Crystal, Symmetry, System, Functional, Surface energy γ [J/m²]
PbLa2Te4, I-42d, (110) surface, r²SCAN+rVV10, 0.59
LaMg₁₁Ag(010) slab, C2/m, "top layer half a layer of Mg, then 2 Mg and 2 Mg", r2SCAN meta-GGA, 0.86
LaCu₂InO₄(112̄0) slab, P3̄m1, 5.4 Å thick film, DFT (PBEsol), 0.71
BaHg₂(110) slab, Imma, 6.5 Å thick film, WC, 1.14